DFT results

With derived from HSE06, and from the study of a defect (r2SCAN, against HSE06's band edges), we obtain for interstitial H in CaY2O4 in Fd-3m a formation energy of H⁺ with the Fermi level at the H donor level of 2.18 eV.